First-principles data

1. brookite TiO$_2$: r2SCAN meta-GGA thermal expansion at 300 K (a) 11.5 ppm/K, thermal expansion at 300 K (b) 3.5 ppm/K, thermal expansion at 300 K (c) 3.4 ppm/K; vs expt.: linear thermal expansion coefficient = 11 10⁻⁶/K (brookite, polycrystal)
2. SnGe$_7$Te$_8$ (R3m): r²SCAN+rVV10 thermal expansion at 300 K (a) 17.5 ppm/K, thermal expansion at 300 K (b) 17.5 ppm/K, thermal expansion at 300 K (c) 6.2 ppm/K
3. La7Mo7O30 (R-3): r²SCAN+U thermal expansion at 300 K (a) 7.9 ppm/K, thermal expansion at 300 K (b) 7.9 ppm/K, thermal expansion at 300 K (c) 8.8 ppm/K
4. LaAl$_4$ (I4/mmm): r2SCAN meta-GGA thermal expansion at 300 K (a) 22.0 ppm/K, thermal expansion at 300 K (b) 22.0 ppm/K, thermal expansion at 300 K (c) -0.7 ppm/K
5. MgHf2O5 (Cmcm): r2SCAN meta-GGA thermal expansion at 300 K (a) 3.7 ppm/K, thermal expansion at 300 K (b) 4.9 ppm/K, thermal expansion at 300 K (c) 7.7 ppm/K
6. MnFeGe (P$\bar{3}$m1): r2SCAN meta-GGA thermal expansion at 300 K (a) 11.6 ppm/K, thermal expansion at 300 K (b) 11.6 ppm/K, thermal expansion at 300 K (c) 34.0 ppm/K
7. Sr$_3$YRhO$_6$ (R$\bar{3}$c): r2SCAN meta-GGA thermal expansion at 300 K (a) 13.4 ppm/K, thermal expansion at 300 K (b) 13.4 ppm/K, thermal expansion at 300 K (c) 6.9 ppm/K
8. D8m Mo$_5$Si$_3$: r2SCAN meta-GGA thermal expansion at 300 K (a) 5.3 ppm/K, thermal expansion at 300 K (b) 5.3 ppm/K, thermal expansion at 300 K (c) 9.4 ppm/K; vs expt.: linear thermal expansion coefficient = 6.7 10⁻⁶/K, linear thermal expansion coefficient = 13.7 10⁻⁶/K (W5Si3 type, powder, along c, 293 to 773 K, high-temperature XRD)